Calculated properties

crystal  symmetry  method  result
ZnAg₂  I4/mmm  r2SCAN meta-GGA  interband ε2 (0.5 eV) 15; interband ε2 (0.75 eV) 30; interband ε2 (1 eV) 26; interband ε2 (1.25 eV) 10; interband ε2 (1.5 eV) 4.6; interband ε2 (2 eV) 1.5
Zn₅MgSc₆  Immm  r2SCAN meta-GGA  interband ε2 (3 eV) 11; interband ε2 (5 eV) 8.1
AlAg₂La  Pnma  r2SCAN meta-GGA  interband ε2 (3 eV) 9.2; interband ε2 (5 eV) 6.6
Ni₈MgY₃  R3m  r2SCAN meta-GGA  interband ε2 (0.5 eV) 92; interband ε2 (0.75 eV) 73; interband ε2 (1 eV) 44; interband ε2 (1.25 eV) 34; interband ε2 (1.5 eV) 31; interband ε2 (2 eV) 19
PtNi₂Fe  I4̄m2  r2SCAN meta-GGA  interband ε2 (3 eV) 15; interband ε2 (5 eV) 5.6
Pa₂GdO₆  Immm  r2SCAN meta-GGA  interband ε2 (3 eV) 0.14; interband ε2 (5 eV) 6.1
BiPd₂BaSb  P2₁/m  r2SCAN+rVV10  interband ε2 (0.5 eV) 80; interband ε2 (0.75 eV) 42; interband ε2 (1 eV) 27; interband ε2 (1.25 eV) 20; interband ε2 (1.5 eV) 12; interband ε2 (2 eV) 6.8
La2Cu3Zn2  Cmcm  r2SCAN meta-GGA  interband ε2 (0.5 eV) 92; interband ε2 (0.75 eV) 68; interband ε2 (1 eV) 46; interband ε2 (1.25 eV) 38; interband ε2 (1.5 eV) 25; interband ε2 (2 eV) 16